## Mg1 Rh2 Zn2 in No. 12
r2SCAN meta-GGA results
N(E_F): 0.46 per eV per atom

## Hf3 Mg1 Rh4 in No. 166
r2SCAN meta-GGA results
N(E_F): 0.75 per eV per atom